Mn2Ir5GaB2 in #127
functional: DFT-r2SCAN
Ga 4p orbital occupancy per atom: 2.4
band center ε_4p − E_F of occupied Ga states: -4.56 eV
B 2p orbital occupancy per atom: 2.6
band center ε_2p − E_F of occupied B states: -5.52 eV

Al2(SeO4)3 (aluminum selenate) in #148
functional: DFT-r2SCAN
Al 3p orbital occupancy per atom: 0.7
VBM-referenced center of mass of the occupied Al 3p partial DOS: -5.54 eV
Se 4p orbital occupancy per atom: 1.4
VBM-referenced center of mass of the occupied Se 4p partial DOS: -5.67 eV
O 2p orbital occupancy per atom: 4.9
VBM-referenced center of mass of the occupied O 2p partial DOS: -2.35 eV

Ti3VFe8 in #160
functional: DFT-r2SCAN
Ti 3d orbital occupancy per atom: 2.9
band center ε_3d − E_F of occupied Ti states: -2.11 eV
V 3d orbital occupancy per atom: 3.8
band center ε_3d − E_F of occupied V states: -2.19 eV
Fe 3d orbital occupancy per atom: 6.8
band center ε_3d − E_F of occupied Fe states: -2.71 eV

TiTa4Nb3 in Pmmm
functional: DFT-r2SCAN
Ti 3d orbital occupancy per atom: 2.8
band center ε_3d − E_F of occupied Ti states: -1.24 eV
Ta 5d orbital occupancy per atom: 4.0
band center ε_5d − E_F of occupied Ta states: -1.62 eV
Nb 4d orbital occupancy per atom: 4.4
band center ε_4d − E_F of occupied Nb states: -1.70 eV

Ag4AuZn5 in P4/mmm
functional: DFT-r2SCAN
Ag 4d orbital occupancy per atom: 9.9
band center ε_4d − E_F of occupied Ag states: -5.42 eV
Au 5d orbital occupancy per atom: 9.8
band center ε_5d − E_F of occupied Au states: -5.18 eV
Zn 3d orbital occupancy per atom: 10
band center ε_3d − E_F of occupied Zn states: -7.87 eV

Pd6AuZn2 in #136
functional: DFT-r2SCAN
Pd 4d orbital occupancy per atom: 9.5
band center ε_4d − E_F of occupied Pd states: -2.47 eV
Au 5d orbital occupancy per atom: 9.7
band center ε_5d − E_F of occupied Au states: -4.41 eV
Zn 3d orbital occupancy per atom: 10
band center ε_3d − E_F of occupied Zn states: -7.02 eV

Sr2Pt6GeP in #59
functional: DFT-r2SCAN
Pt 5d orbital occupancy per atom: 9.1
band center ε_5d − E_F of occupied Pt states: -3.27 eV
Ge 4s orbital occupancy per atom: 1.5
band center ε_4s − E_F of occupied Ge states: -9.60 eV
Ge 4p orbital occupancy per atom: 3.0
band center ε_4p − E_F of occupied Ge states: -3.96 eV

SrMgAl4 in #191
functional: DFT-r2SCAN
Al 3p orbital occupancy per atom: 2.5
band center ε_3p − E_F of occupied Al states: -2.81 eV

YGa2 in P6/mmm
functional: DFT-r2SCAN
Y 4d orbital occupancy per atom: 2.0
band center ε_4d − E_F of occupied Y states: -2.04 eV
Ga 4s orbital occupancy per atom: 0.9
band center ε_4s − E_F of occupied Ga states: -7.31 eV
Ga 4p orbital occupancy per atom: 2.4
band center ε_4p − E_F of occupied Ga states: -2.89 eV

BaZrZnAs3 in #11
functional: r²SCAN+rVV10
Ba 5p orbital occupancy per atom: 6.0
band center ε_5p − E_F of occupied Ba states: -13.08 eV
Zr 4d orbital occupancy per atom: 2.9
Zn 3d orbital occupancy per atom: 10
band center ε_3d − E_F of occupied Zn states: -7.05 eV
As 4s orbital occupancy per atom: 1.7

Mg2ZrNb3N6 in #12
functional: DFT-r2SCAN
Zr 4d orbital occupancy per atom: 2.4
band center ε_4d − E_F of occupied Zr states: -4.47 eV
Nb 4d orbital occupancy per atom: 3.4
band center ε_4d − E_F of occupied Nb states: -4.00 eV
N 2p orbital occupancy per atom: 4.3
band center ε_2p − E_F of occupied N states: -4.76 eV

Sr2GdMoO6 in #14
functional: r²SCAN+U
Gd 5d orbital occupancy per atom: 1.3
VBM-referenced center of mass of the occupied Gd 5d partial DOS: -3.89 eV
Gd 4f orbital occupancy per atom: 7.1
VBM-referenced center of mass of the occupied Gd 4f partial DOS: -3.33 eV
Mo 4d orbital occupancy per atom: 3.5
VBM-referenced center of mass of the occupied Mo 4d partial DOS: -4.82 eV